First-principles data

## Ag2ZnSiO4 (space group P2/c, no. 13)
r²SCAN results
magnetic moment: 0.00 Bohr magnetons per atom

## cubic perovskite SrPdH3
GGA-PBEsol results
magnetic moment: 0.00 Bohr magnetons per atom

## Sr2MnPdO5 (space group P4/mmm, no. 123)
r²SCAN results
magnetic moment: 0.00 Bohr magnetons per atom

## MgPdSn (space group Pnma, no. 62)
r²SCAN results
magnetic moment: 0.00 Bohr magnetons per atom

## MnGe5As2 (space group P3m1, no. 156)
r²SCAN results
magnetic moment: 0.00 Bohr magnetons per atom

## NaZrSe2 (space group R-3m, no. 166)
r2SCAN+rVV10 results
magnetic moment: 0.00 Bohr magnetons per atom

## AgSrTeF (space group P4/nmm)
r2SCAN+rVV10 results
magnetic moment: 0.00 Bohr magnetons per atom

## CsLuZnS3 (space group Cmcm)
r²SCAN results
magnetic moment: 0.00 Bohr magnetons per atom

## KPdF3 (space group Pnma, no. 62)
r²SCAN results
magnetic moment: 0.40 Bohr magnetons per atom

## Hg4I (space group P6/mmm, no. 191)
r2SCAN+rVV10 results
magnetic moment: 0.00 Bohr magnetons per atom

## Y8C3I9 (space group C2/m, no. 12)
r2SCAN+rVV10 results
remark: the magnetic order is undecided
magnetic moment: 0.02 Bohr magnetons per atom

## 2H-WSe2 (space group P63/mmc)
r²SCAN results
magnetic moment: 0.00 Bohr magnetons per atom

## NaMo2S4 (space group Pnnm, no. 58)
r²SCAN results
remark: the magnetic order is undecided
magnetic moment: 0.00 Bohr magnetons per atom

## La2TbAl6 (space group C2/m, no. 12)
r²SCAN results
remark: 4f moments left out
magnetic moment: 0.00 Bohr magnetons per atom

## TlCdO2Cl (space group C2/m, no. 12)
HSE results
magnetic moment: 0.00 Bohr magnetons per atom

## Ta4VAs4P (space group P63/mmc, no. 194)
r²SCAN results
magnetic moment: 0.00 Bohr magnetons per atom